[diffusion Monte Carlo on cohesion (with LDA's fixed nodes)] pretulite (scandium phosphate): diffusion Monte Carlo cohesive energy = 6.25 eV/atom
[DFT-r2SCAN] OsRhBeSi (space group I4/mmm): ρ = 11.72 g/cm^3, cohesive energy (E_coh) = 6.09 eV/atom, N(EF) = 0.39 per eV per atom
[r2SCAN+rVV10] TiMn2Pt3Sb3 (space group #44): ρ = 10.29 g/cm^3, signed distance to the hull of all other phases (positive above) = -17 meV per atom, cohesive energy (E_coh) = 4.98 eV/atom, N(EF) = 0.20 per eV per atom
[MACE-MPA-0+D3(BJ) (machine-learned potential)] Cd2AsPSe6 (space group #146), nanosheet, 1-layer slab: cleavage energy Ecl = 0.34 J/m^2